When CaZn(SCN)4 (I-4) is calculated with r²SCAN, the magnetic moment is 0.00 μB per formula unit. When RaI2 (radium iodide) (No. 225) is calculated with r2SCAN+rVV10, the magnetic moment is 0.00 μB per formula unit.